First-principles data

PET-OMAD-S (machine-learned potential) run on Pb3CdSeSTe2 [P1] finished: conventional cell volume (24 atoms) = 684.3 Å³, volume per atom = 28.51 Å³
MACE-MPA-0 (machine-learned potential) run on magnesium zinc phosphide (Mg3Zn3P4) [P-43m] finished: volume of the unit cell = 199.3 Å³, number of formula units Z = 1